DFT results

- Ca₃HfTa₃N₈ (space group R3̄m): DFT (r2SCAN) quadrupole coupling size (Hf) 606 MHz, highest NQR line (Hf) 130 MHz, field gradient Vzz (Ta) 15.4 ×10²¹ V/m², field gradient's asymmetry (Ta) 0.26, quadrupole coupling size (Ta) 1177 MHz, highest NQR line (Ta) 250 MHz